Simulation summary

According to r²SCAN with spin–orbit coupling, tetragonal Ce(IO3)4 (space group P4_2/n) has a r²SCAN energy gap with spin-orbit interaction of 1.76 eV.
At the HSE06 level, tetragonal Au2Ag2Al (space group I4/mmm) shows a density of states within about 0.2 eV of the Fermi energy of 0.225 states/eV per atom.
According to r²SCAN, cubic MgCd3Te4 (space group P-43m) has an RMS displacement per Cartesian direction of Mg atoms at 0 K of 6.3 pm, an RMS displacement per Cartesian direction of Mg atoms at 300 K of 14.1 pm, an RMS displacement per Cartesian direction of Cd atoms at 0 K of 4.8 pm, an RMS displacement per Cartesian direction of Cd atoms at 300 K of 14.9 pm, an RMS displacement per Cartesian direction of Te atoms at 0 K of 4.3 pm and an RMS displacement per Cartesian direction of Te atoms at 300 K of 12.8 pm.
At the r²SCAN level, rhombohedral YCo12B6 (space group R-3m) shows a net magnetic moment μ of 0.5 μB/atom. In experiments on it, the saturation moment per atom is 0.342 μB (SrNi12B6 type, 4.2 K).
According to r²SCAN, orthorhombic SrCaGaGe (space group Amm2) has a plasma frequency of 2.38 eV, a v_F,rms of 4.67 ×10⁵ m/s, a ρλ of 41.4 ×10⁻¹⁶ Ω m², a minimum plasma frequency of 0.98 eV, a max. plasma freq. of 3.68 eV and a ρλ product along the best axis of 17.6 ×10⁻¹⁶ Ω m².
At the r²SCAN level, trigonal K3CaPu2O9 (space group P-3m1) shows a net magnetic moment μ of 0.1 μB/atom.
At the r²SCAN level, tetragonal Ti3Mn2Rh (space group P4/mmm) shows a Curie point of 460 K, a mean-field estimate of the ordering temperature of 574 K and a T_CW of 574 K.
According to WC, hexagonal Mg2Au4AlGa (space group P-6m2) (2 + 2 superlattice) (remark: doubtful: differences from other cells or methods may come from unequal k-meshes, smearings or other settings) has a density of states within about 0.4 eV of the Fermi energy of 0.219 states/eV per atom.
At the r²SCAN level, La2Cu2AsO2Se (space group P4mm) shows an electronic density of states at the Fermi level N(E_F) of 0.21 per eV per atom.
According to r²SCAN+rVV10, Zn7S2Te5 (space group R3m) has a computed minimum direct band gap of 0.799 eV.
According to r²SCAN+rVV10 with HSE06 band edges, Rh(001) on a ZrSiO4(101) substrate has a Schottky barrier height for electrons of 3.18 eV.
According to r²SCAN+U, monoclinic Mg11V5O16 (space group Pm) has a theoretical density of 4.23 g cm⁻³ and an E_hull (compound itself excluded from the hull) of 5 meV/atom.
According to HSE06, orthorhombic CoAu2CuSn2 (space group Immm) (-1.5% uniaxial strain along [100]) (remark: not the ground state) has a computed band gap of 0.0 eV.
According to r²SCAN with spin–orbit coupling, tetragonal AgCd2GaS4 (space group I-42m) has a r²SCAN energy gap with spin-orbit interaction of 1.44 eV. Experiment gives AgCd2GaS4 (orthorhombic) an optical gap of 2.15 eV (300 K, n-type).
According to HSE06, In4(P2S6)3 (space group P21/c) has a computed minimum direct energy gap of 2.62 eV and a computed E_g (with SOC) of 2.55 eV.
At the r²SCAN+rVV10 level, rhombohedral CaCd3I8 (space group R-3m) shows an E_hull of 10 meV/atom, an energy of cohesion of 2.47 eV/atom, a theoretical density of 5.20 g cm⁻³ and a formation energy E_f calculated with spin–orbit coupling (SOC) of -0.969 eV/atom.
According to HSE06, K2CoS2 (space group Ibam) has a computed band gap of 3.7 eV.
At the r²SCAN level, a (11-21)-oriented surface of hexagonal HfZr (space group P-6m2) shows a surface energy per unit area of 2.0 J/m^2.
According to MACE-MPA-0+D3(BJ) (machine-learned potential), InTe (space group C2/m) (remark: without LO-TO splitting) has a highest Γ-point phonon frequency of 192 cm⁻¹.
At the r²SCAN+rVV10 level, cubic SeBr2 (space group Fd-3m) shows a Fermi-level DOS projected onto Se 4p orbitals (per eV per Se atom) of 0.25 and a Fermi-level DOS projected onto Br 4p orbitals (per eV per Br atom) of 0.067.
At the HSE06 level, monoclinic RbCuFe(PO4)2 (space group P2_1/c) shows a computed band gap of 3.8 eV.
At the r²SCAN+rVV10 level, monoclinic VOF3 (space group Pc) shows a shortest V–O bond length of 1.61 Å and a shortest V–F bond length of 1.73 Å.
At the PBEsol level, a Rb dopant on a K site in K₂ScRuO₆ (space group Fm3̄m, No. 225) (1 in every 8 substituted) shows a substitution energy of 0.3 eV.
According to GAM, a neutral v_Se center (next to 2 Sn and 1 Ti) in a sheet of TiSnS3Se (36-atom cell, from the pure elements) (remark: doubtful: it includes the strain energy of another functional's geometry) has a formation energy E_f of 0.3 eV.